DFT results

According to r²SCAN, CaPdAuSi₂ (space group I4̄m2) has a quadrupole coupling size (Pd) of 18.6 MHz and a highest NQR line (Pd) of 5.59 MHz.
At the r2SCAN+U level, CaLaCr2O6 (space group Pmn21) shows a quadrupole coupling size (La) of 54.8 MHz, a highest NQR line (La) of 11.6 MHz, a field gradient Vzz (Cr) of -6.10 ×10²¹ V/m², a field gradient's asymmetry (Cr) of 0.30, a quadrupole coupling size (Cr) of 22.1 MHz and a highest NQR line (Cr) of 11.2 MHz.
According to r2SCAN+U, Mg₃₀MnCrO₃₂ (space group P4/mmm) has a quadrupole coupling size (Cr) of 36.4 MHz and a highest NQR line (Cr) of 18.2 MHz.
At the r²SCAN level, Mn₃Co₄As (space group I4/mmm) shows a quadrupole coupling size (As) of 6.08 MHz and a highest NQR line (As) of 3.04 MHz.